Calculated properties

formula	space group	functional	remark	result
Cs2PbGe2Te4	C2/m	SevenNet-0 (machine-learned potential)	doubtful: it relaxed to a cell whose proportions differ from the given one's by over 8%	volume per atom 39.3 A^3/atom
AgInAlSe4	I-4	r²SCAN+rVV10	-	worst-axis resistivity scaling figure of merit ρ0 × λ 30.4 ×10⁻¹⁶ Ω m²; current spin polarisation P -25 %